Computed values

- NiCu3Zn4 (#123): r2SCAN meta-GGA ε′(633 nm) -12, ε_2 at 633 nm 6.8
- Sr3Y4S8 (#12): r²SCAN+rVV10 ε′(633 nm) 2.1, ε_2 at 633 nm 0.69
- CaYCuZn (F-43m): r2SCAN meta-GGA ε′(633 nm) -2.4, ε_2 at 633 nm 5.2
- Ra2NiSb2 (#12): r²SCAN+rVV10 ε′(633 nm) 3.0, ε_2 at 633 nm 9.3
- La3Ru2B2N3 (#139): r2SCAN meta-GGA ε′(633 nm) 3.6, ε_2 at 633 nm 10
- La2NiPdGe4 (#38): r2SCAN meta-GGA ε′(633 nm) 2.4, ε_2 at 633 nm 15
- Ca2Pt4Ga3As (#115): r2SCAN meta-GGA ε′(633 nm) -13, ε_2 at 633 nm 18
- SrMgPtZn2 (#44): r2SCAN meta-GGA ε′(633 nm) -13, ε_2 at 633 nm 11
- Hf8Co2Pt (#12): r2SCAN meta-GGA ε′(633 nm) 2.6, ε_2 at 633 nm 23
- LuAlSi (#63): r2SCAN meta-GGA ε′(633 nm) 5.2, ε_2 at 633 nm 26
- CrMnGaC (#160): r2SCAN meta-GGA ε′(633 nm) 12, ε_2 at 633 nm 33
- Ti2Si2AsSe (P4mm): r2SCAN meta-GGA ε′(633 nm) 14, ε_2 at 633 nm 20